Formula & Space group & Theory & Remark & Result \\
\hline
Br$_{3}$N$_{3}$Th$_{2}$Zr & Pmmn & r²SCAN+rVV10 & - & cell volume V (Z = 2) 397.1 Å³; volume per atom 22.06 Å³ \\
β1-Cu3Al & Fm-3m & r²SCAN & - & unit cell volume 193.5 Å³; number of atoms in the cell 16 \\
vacancy-ordered double perovskite Cl$_{6}$Cs$_{2}$Pb & - & PET-OMAD-S (machine-learned potential) & - & unit-cell volume 1134 Å³; number of formula units Z 4 \\
B$_{26}$N$_{27}$Ru & Cm & r²SCAN+rVV10 & - & conventional cell volume (Z = 2) 956.9 Å³ \\
AsLiO$_{3}$ & C2/c & r²SCAN & - & volume of the unit cell 464.0 Å³; number of formula units Z 8; volume per atom 11.60 Å³ \\
Co$_{7}$Fe & P$\bar{6}$m2 & SevenNet-l3i5 (machine-learned potential) & - & unit-cell volume 86.52 Å³; number of atoms in the cell 8 \\
Cu7Pb & Fm-3m & r²SCAN+SOC & - & cell volume (32 atoms) 423.1 Å³ \\
Ag$_{2}$CrF$_{5}$ & C2/c & PBE+U & - & cell volume V 467.2 Å³; number of atoms in the cell 32 \\
Nb$_{5}$Pt$_{6}$Sn$_{6}$ & Cm & GGA-PBE & - & volume of the unit cell (Z = 2) 739.2 Å³ \\
rock-salt BN & - & LDA & - & conventional cell volume 41.55 Å³; number of atoms in the cell 8; volume per atom 5.193 Å³ \\
NiSc & Pm$\bar{3}$m & revTPSS & - & conventional cell volume (2 atoms) 30.66 Å³ \\
CsFO$_{5}$Ta$_{2}$ & Pna2$_{1}$ & r²SCAN & - & volume of the unit cell 582.8 Å³; number of atoms in the cell 36 \\
Ho6Cu16Al7 & Fm-3m & r²SCAN & - & cell volume V (116 atoms) 1817 Å³ \\
BiO$_{2}$PPd$_{2}$Sc$_{2}$ & P4mm & r²SCAN+D3(BJ)-ATM & - & volume of the unit cell 134.0 Å³; number of atoms in the cell 8 \\
BaCaZn$_{10}$ & Pmmm & r²SCAN & - & volume of the conventional unit cell 220.4 Å³; number of formula units Z 1 \\
C$_{2}$Ge$_{2}$Si$_{3}$Sn & Amm2 & SCAN & - & unit cell volume 262.0 Å³; number of formula units Z 2; volume per atom 16.38 Å³ \\
InNaSn$_{3}$ & P2/m & r²SCAN & - & unit-cell volume (10 atoms) 318.1 Å³ \\
LiPd$_{2}$ & Fd$\bar{3}$m & PET-MAD-S 1.6 (machine-learned potential) & - & volume of the conventional unit cell (Z = 8) 397.1 Å³ \\
As$_{4}$Hf$_{3}$ & I$\bar{4}$3d & PET-OMAD-S (machine-learned potential) & - & volume of the unit cell 521.6 Å³; number of formula units Z 4 \\
CSi & P$\bar{6}$m2 & rev-vdW-DF2 & - & unit cell volume 55.21 Å³; number of formula units Z 2 \\
CrIr3 & Pm-3m & PET-OMat-S (machine-learned potential) & - & unit cell volume (Z = 1) 55.65 Å³ \\
Hf2SnO & Cc & GGA-PBEsol & doubtful: it relaxed to a cell whose proportions differ from the given one's by over 8% & volume of the conventional unit cell (16 atoms) 285.1 Å³ \\
ordered InGa₀.₅Al₀.₅O₃ & R3 & SevenNet-l3i5 (machine-learned potential) & - & unit cell volume (hexagonal axes) 330.9 Å³; number of atoms in the cell 30 \\
MoCuGe24Si32P6 & P1 & r²SCAN & - & cell volume (Z = 1) 1335 Å³; volume per atom 20.86 Å³ \\